Simulation summary

Within WC, CoNi2Sn6 [I4/mmm] is found to have a cell volume V (Z = 2) of 352.4 Å³.

Y3As2Bi [P-3m1] was studied in PBEsol, where its cell volume V equals 309.3 Å³ and its number of atoms in the cell equals 12.

Within PBE, rhombohedral Al4Ga2InO12Y [R3] is found to have a cell volume V (hexagonal axes, Z = 3) of 623.5 Å³.

Within rev-vdW-DF2, monoclinic GeSSe3Sn [P2_1/m] is found to have a cell volume V of 286.4 Å³, a number of formula units Z of 2 and a volume per atom of 23.87 Å³.

Within r²SCAN+U, tetragonal MnO5Sr3 [P4/nmm] is found to have a cell volume V of 998.6 Å³ and a number of atoms in the cell of 72.

cubic CZn3Zr3 [Fd-3m] was studied in r2SCAN, where its cell volume V equals 1808 Å³ and its number of formula units Z equals 16.

tetragonal CdCsPd4Te2 [P4/mmm] was studied in r2SCAN, where its cell volume V (Z = 1) equals 210.2 Å³.

Within r2SCAN, orthorhombic GaPt2 [Pmma] is found to have a cell volume V of 358.1 Å³ and a number of formula units Z of 8.